Calculated properties

With r2SCAN+rVV10, we obtain for Mn3Se2S4 in P3m1 a μ0M of 0.61 T and an electron spin polarisation at εF of 97 %.

Calculations on Sn₃S₄Se₂ in C2/m with r2SCAN+D3(BJ) (remark: doubtful) yield a harmonic mean of the directional hole effective masses of 0.505 mₑ.

Calculations on C₇H₁₂O₆ in P2₁ with r2SCAN+rVV10 shifted to the HSE06 gap yield a direct-transition absorption onset at α = 1 × 10⁴ cm⁻¹ of 6.13 eV, a computed E_onset − Eg of 0.10 eV, a direct-transition absorption onset at α = 10 × 10⁴ cm⁻¹ of 7.04 eV, a linear absorption coefficient (direct transitions, 589 nm) of 0.00 per μm and a theoretical maximum power conversion efficiency of a 0.5 μm thick solar cell from direct absorption of 0.0 %.

With DFT (r2SCAN), we obtain for Sr₂SnO₄ (strontium orthostannate) in Cmce a position of the strongest Raman peak of 574 cm⁻¹, a percentage share of the strongest Raman line in the spectrum's area of 68, a scattering efficiency of the strongest Raman-active phonon of 120 ×10⁻⁹ per cm per sr, a spectrally integrated Raman efficiency (all bands) of 170 ×10⁻⁹ per cm per sr and a Tr(ε∞)/3 of 3.64.

With r2SCAN+rVV10, we obtain for ordered LaSb₀.₂₅As₀.₅P₀.₂₅ in P2/m an ε1 at 633 nm of 7.7 and an imaginary part of the dielectric constant at a wavelength of 633 nm of 8.5.

Calculations on ScF₃ (scandium fluoride) in R3̄c (T/K = 300) with DFT (r2SCAN) yield a third-order force as a percentage of the second-order force for classical thermal displacements of 19, a 4ph percentage of the scattering rate of heat-carrying modes of 19 and a coherences' conductivity κC as a percentage of total lattice thermal conductivity of 19.

Calculations on GdYN₂ in R3̄m with DFT (r2SCAN) yield a local magnetic moment on Gd of 6.92 μB and a local magnetic moment on N of -0.06 μB.

With r2SCAN+rVV10, we obtain for the 119Sn Mössbauer spectrum of Sn3GeS4 in Pm an average isomer shift relative to CaSnO₃ or SnO₂ of 3.29 mm/s.

Calculations on the Pt_Ni⁰ defect (site 2 of 3) in Ru₃PtNi₃Ge₄ in P3m1 (33-site supercell) with DFT (LDA) yield a D(E) averaged from about 0.4 eV below to about 0.4 eV above EF of 0.723 states/eV per atom.

With DFT (r2SCAN), we obtain for AlTaO4 in Pbcn a me* of 1.10 mₑ.

Calculations on amorphous Ti69N31 with DFT (r2SCAN) (remark: a learned potential made the glass; some cells are partly ordered) yield a density of 4.75 g/cm3.

Calculations on Na₂CoCl₄ (sodium tetrachlorocobaltate) in Pnma (T/K = 300) with r2SCAN+U yield a lattice thermal conductivity κL in the a direction of 0.75 W/mK, a phonon thermal conductivity along b of 1.0 W/mK and a lattice part of the thermal conductivity along c of 1.3 W/mK.

With DFT (r2SCAN), we obtain for La₄Ni₃Zn in Pmm2 a per-atom electron population of the occupied Zn(3d) states of 9.9 and an occupied Zn 3d band centre relative to EF of -7.34 eV.

Calculations on the Feᵢ defect in cubic diamond (carbon) with hybrid DFT (HSE06) (remark: further charges may be stable) yield a zero-phonon line for hole capture in charge state -1 of 3.60 eV, a structural relaxation energy after a defect of charge -1 captures a hole of 0.12 eV, an avg. phonon energy (h⁺ capture at q = -1) of 91 meV, a Huang–Rhys factor (lower bound) for hole capture in the -1 charge state of 1.3, a ΔEb (classical, nonradiative hole capture, q = -1) of 25.52 eV and a peak photon energy emitted if hole capture by the -1 charge state is radiative of 3.49 eV.

Calculations on Mg₃Zn₃S₂Se₄ in P3m1 (at 4 GPa) with hybrid DFT (HSE06) yield a V/N of 22 A^3/atom.

With hybrid DFT (HSE06), we obtain for ZnAlAsS in R3m (-1.2% biaxial strain parallel to (0001)) a computed lowest direct bandgap of 2.285 eV.